Computed values

OFR2 gives Al2CuCo in P4/mmm, no. 123 a cell volume V (Z = 1) of 47.74 Å³ and a volume per atom of 11.94 Å³. HSE gives Co2RuW2Si4 in P3m1, no. 156 a unit cell volume (9 atoms) of 128.1 Å³ and a volume per atom of 14.23 Å³.